{"formula": "monoclinic MnFe2Ni8", "sg": "C2/m", "case": "+1.2% uniaxial strain along [100]", "xc": "r2SCAN", "density of states within about 0.4 eV of the Fermi level [states/eV per atom]": 0.748, "spin polarisation near the Fermi level [%]": -60.28, "largest spin moment on one atom [μB]": 3.556}
{"formula": "orthorhombic La4Rh3Si", "sg": "Pmm2", "xc": "r2SCAN", "shear modulus [GPa]": 13.0, "Young's modulus [GPa]": 36.7, "Poisson ratio": 0.41, "density [g/cm³]": 7.59, "hydrostatic bulk modulus [GPa]": 70.3, "universal anisotropy index": 3.0}
{"formula": "HfNbCAs", "sg": "P63mc", "xc": "r2SCAN", "remark": "metallic, and in good metals electrons carry most of the heat", "bulk over shear modulus": 1.49, "longitudinal sound speed [km/s]": 6.17, "transverse sound speed [km/s]": 3.67, "mean sound speed [km/s]": 4.07, "Debye temperature [K]": 491, "minimum lattice thermal conductivity [W/(m K)]": 1.2}
{"formula": "LiHfNiGa", "sg": "F-43m", "xc": "r2SCAN", "energy above hull [meV/atom]": 0.0, "cohesive energy [eV/atom]": 4.37, "density [g/cm³]": 9.49, "formation energy with spin-orbit coupling [eV/atom]": -0.511}
{"formula": "TmPtP", "sg": "P-6m2", "xc": "r2SCAN", "absorption of a small sphere in water (400 to 700 nm) [μm²/μm³]": 17, "absorption of a small sphere in water (700 to 1350 nm) [μm²/μm³]": 9.4}
{"formula": "C14H18N12NiO8", "sg": "P-1", "xc": "r²SCAN+rVV10", "elastic constant (C45) [GPa]": -5.5, "elastic constant (C46) [GPa]": 1.2, "elastic constant (C56) [GPa]": 2.5}
{"formula": "orthorhombic rubidium barium phosphate", "sg": "Pnma", "xc": "r²SCAN shifted to the HSE06 gap", "onset of direct absorption at 1 per μm [eV]": 7.34, "calculated onset above band gap [eV]": 0.38, "onset of direct absorption at 10 per μm [eV]": 7.95, "direct absorption at 589 nm [per μm]": 0.00, "efficiency of an ideal solar cell 0.5 μm thick by direct absorption [%]": 0.0}
{"formula": "LaMgRhSn2", "sg": "P4/nmm", "xc": "r2SCAN", "reflectance (450 nm) [%]": 45, "reflectance (550 nm) [%]": 51, "reflectance (633 nm) [%]": 54, "reflectance (650 nm) [%]": 54}
{"formula": "orthorhombic KUCuS3", "sg": "Cmcm", "case": "+1.5% uniaxial strain along [001], other dimensions held", "xc": "PBEsol+SOC", "net magnetic moment [μB/atom]": 0.28}
{"formula": "BeCr2O4", "sg": "Pnma", "case": "at 600 K", "xc": "r²SCAN+U", "lattice thermal conductivity within one 100 nm grain (a) [W/(m K)]": 9.7, "lattice thermal conductivity within one 100 nm grain (b) [W/(m K)]": 13, "lattice thermal conductivity within one 100 nm grain (c) [W/(m K)]": 12}
{"formula": "Mg4Se3S", "sg": "Pmn21", "xc": "r²SCAN and r²SCAN+rVV10", "remark": "signs depend on the cell's orientation", "electrons' part of the Pockels coefficient (r33) [pm/V]": 0.12, "electrons' part of the Pockels coefficient (r13) [pm/V]": -0.28, "electrons' part of the Pockels coefficient (r23) [pm/V]": -0.28, "electrons' part of the Pockels coefficient (r42) [pm/V]": -0.28, "electrons' part of the Pockels coefficient (r51) [pm/V]": -0.27}
{"formula": "monoclinic Ni(VO)2(PO4)2", "sg": "P21/c", "case": "at 600 K", "xc": "r²SCAN+U", "frequency below which heat is carried (50%) [cm-1]": 70, "frequency below which heat is carried (90%) [cm-1]": 369}
{"formula": "β-silicon nitride", "case": "B-on-N substitution, site 2c at 1/3 2/3 0.25", "xc": "HSE06", "emission width at 300 K (hole capture at charge -1) [eV]": 0.70}
{"formula": "tetragonal Mg4CuAu5", "sg": "P4/mmm", "xc": "r2SCAN", "shear modulus [GPa]": 31.9, "Young's modulus [GPa]": 86.7, "Poisson ratio": 0.36, "density [g/cm³]": 11.3, "hydrostatic bulk modulus [GPa]": 101, "universal anisotropy index": 3.7}
{"formula": "hexagonal Sc4AlSnN2", "sg": "P-6m2", "xc": "r2SCAN", "shear modulus [GPa]": 82.6, "Young's modulus [GPa]": 200, "Poisson ratio": 0.21, "density [g/cm³]": 4.44, "hydrostatic bulk modulus [GPa]": 115, "universal anisotropy index": 0.01}
{"formula": "cubic Cs2MnCl6", "sg": "Fm-3m", "xc": "r²SCAN+U+rVV10", "density [g/cm³]": 3.44, "energy above competing phases [meV/atom]": -50}
{"formula": "monoclinic Cu2MnHfS4", "sg": "Pc", "xc": "r²SCAN+rVV10", "calculated least direct gap [eV]": 1.25}
{"formula": "IrZnIn2", "sg": "P63/mmc", "xc": "r2SCAN", "volume [Å³/atom]": 18.4}
{"formula": "alpha-oxygen (O)", "case": "+2% uniaxial strain along [010], other dimensions held", "xc": "rev-vdW-DF2", "remark": "doubtful: a reported test of magnetic order or of stability may not show what is said of it", "net magnetic moment [μB/atom]": 1.00}
{"formula": "hexagonal Y3ZrBi5", "sg": "P63/mcm", "xc": "r²SCAN+rVV10", "wavelength (dip in reflectance) [nm]": 390, "reflectance (dip in reflectance) [%]": 48}
{"formula": "tetragonal Ag2Cu2TiS4", "sg": "I-42m", "xc": "r²SCAN+SOC", "undoped carriers of each sign (900 K) [per cm³]": 2e+16}
{"formula": "Ba7Ir(BO3)6", "sg": "R-3", "xc": "r2SCAN", "mean on site force constant (Ba) [N/m]": 106, "mean on site force constant (Ir) [N/m]": 580, "mean on site force constant (B) [N/m]": 586, "mean on site force constant (O) [N/m]": 288}
{"formula": "alpha-molybdenum disilicide", "xc": "linear response in r²SCAN", "electron-phonon coupling λ": 0.09}
{"formula": "rhombohedral Na2SrSnBr6", "sg": "R3", "case": "on the lattice of Na2CaSnBr6", "xc": "HSE06", "calculated band gap [eV]": 4.23}
{"formula": "La3Au3Sb4", "sg": "I-43d", "case": "(100) surface, ending in half a plane of La2Au2 over 2 Sb", "xc": "r²SCAN+rVV10", "tensile surface stress averaged over directions [N/m]": 1.0}
{"formula": "tetragonal Sr4MnAs4 (210) surface", "sg": "P42/nmc", "xc": "r2SCAN", "work function [eV]": 3.00}
{"formula": "orthorhombic WMnB (001) surface", "sg": "Fmmm", "xc": "r2SCAN", "surface energy [J/m2]": 2.85}
{"formula": "TiVMoMn", "sg": "P4mm", "xc": "r2SCAN", "electrons per atom (filled shells, Mn 3d)": 5.7, "band centre from the Fermi level (filled shells, Mn 3d) [eV]": -2.35}
{"formula": "monoclinic Sr5Ca3Si4", "sg": "Pm", "case": "neutral Sr vacancy (site 1 of 5), 24-atom cell", "xc": "ωB97X", "remark": "doubtful: the moment doesn't fit the electron count, so bands are partly filled on this k-mesh", "calculated widest gap near the Fermi level [eV]": 0.379, "calculated gap between filled and empty levels [eV]": 0.000, "net spin moment of the cell [μB]": 1.75, "largest spin moment on one atom [μB]": 0.189}
{"formula": "monoclinic Sr2SbO2Se2", "sg": "C2/m", "xc": "r2SCAN", "absorption of a small sphere in water (400 to 700 nm) [μm²/μm³]": 7.4, "absorption of a small sphere in water (700 to 1350 nm) [μm²/μm³]": 3.6}
{"formula": "Zr4IrCu", "sg": "P4/mmm", "xc": "r2SCAN", "colour CIELAB (L*)": 81, "colour CIELAB (a*)": 0.00, "colour CIELAB (b*)": 1, "colour CIELAB (C*)": 1}
{"formula": "monoclinic MgAgAlSe3", "sg": "Cm", "xc": "r²SCAN0", "calculated band gap [eV]": 2.81}